Rb$_3$Lu$_2$P$_3$O$_{12}$ (C2/c) was studied in r2SCAN, where its cell volume V equals 1224 Å³ and its number of atoms in the cell equals 80.
Within r2SCAN, the titanium vanadium oxide TiV$_2$O$_7$ (P6$_3$/mmc) is found to have a conventional cell volume of 359.6 Å³, a number of atoms in the cell of 20 and a volume per atom of 17.98 Å³.
intermetallic IrCu$_5$ (P4/mmm) was studied in PET-OMAD-S (machine-learned potential), where its unit cell volume (Z = 1) equals 71.28 Å³ and its volume per atom equals 11.88 Å³.
LiInUSe3 (P21/m) was studied in r²SCAN+rVV10, where its cell volume V equals 329.6 Å³ and its number of atoms in the cell equals 12.
the titanium rhodium boride Ti$_2$Rh$_6$B (Fm$\bar{3}$m) was studied in PET-OMat-S (machine-learned potential), where its conventional cell volume (36 atoms) equals 490.1 Å³.
the mercury zinc sulfide Hg$_4$ZnS$_5$ (R3m) was studied in Stillinger-Weber (force field), where its cell volume V (hexagonal axes, 30 atoms) equals 718.5 Å³.
Within PET-OMAD-S (machine-learned potential), Al$_4$InP$_3$Sb$_2$ (R3m) is found to have a cell volume (hexagonal axes, 30 atoms) of 739.3 Å³ and a volume per atom of 24.64 Å³.
Within PBE, intermetallic Tm$_2$Fe$_{12}$Co$_5$ (R$\bar{3}$m) is found to have a cell volume (hexagonal axes, 57 atoms) of 750.1 Å³ and a volume per atom of 13.16 Å³.